First-principles data

We ran LDA on Nb$_4$MoAl (No. 123) and found that its unit-cell volume (Z = 1) is 98.75 Å³.
When Li$_4$SrEuPb$_2$ (No. 166) is calculated with r²SCAN, the cell volume V (hexagonal axes) is 556.6 Å³ and the number of formula units Z is 3.
We ran AM05 on Nb$_2$O$_5$ (No. 59) and found that its unit cell volume is 195.7 Å³ and its number of atoms in the cell is 14.
We ran r²SCAN on LaAg2Zn3 (P6/mmm) and found that its unit cell volume (6 atoms) is 115.1 Å³.